Q: What does r²SCAN+rVV10 give for the rubidium neptunium zirconium sulfide Rb3Np2ZrS6 in C2/m, #12?
A: The magnetic moment is 0.00 μB per atom.

Task: estimate the r²SCAN+rVV10 result for Pb2ZrTiO6(100) [I4mm] [perovskite (110)]/NiFe2O4(100) [Imma] [spinel (110)].
Answer: minimum interfacial distance 1.92 Å

Task: estimate the PBEsol result for the Co-Sn compound Co7Sn in Fm-3m, #225 (+0.8% uniaxial strain along [110]).
Answer: density 9.609 g/cm3, avg. NN distance r_NN 2.527 Å, d_min(Co–first shell) 2.527 Å, maximum first-shell Co–neighbour separation r_max 2.550 Å and average transverse strain -0.256 %

Q: What does r2SCAN give for Ga4B6O15 in R3, #146 (at 300 K)?
A: The median mean free path Λ of thermal energy carriers is 62 nm, the median heat-carrier speed is 3.8 km/s and the median relaxation time τ of the heat carriers is 14 ps.

Q: What does r2SCAN give for the (100) face of Dy-Au-In compound Dy2Au2In in P4/mbm, #127 (terminated by half a layer of In, with Au beneath)?
A: The surface formation energy is 1.22 J m⁻².

Task: estimate the r²SCAN with hybrid band edges result for the a-BScO3/GaN heterojunction (remark: a learned potential made the glass).
Answer: hole barrier height 1.29 eV

Task: estimate the rev-vdW-DF2 result for TaSnSe2 in P-6m2 (-1.5% uniaxial strain along [1-100]) (remark: without LO-TO splitting).
Answer: highest-frequency Γ mode without LO–TO splitting 277 cm⁻¹

Task: estimate the r2SCAN result for Sm4O4Se3 in Amm2, #38 (at 600 K).
Answer: κ_L along a in a single 100 nm grain 2.4 W/m-K, κ_L along b in a single 100 nm grain 3.0 W/m-K and lattice thermal conductivity along the c axis within a single 100 nm grain 1.0 W/m-K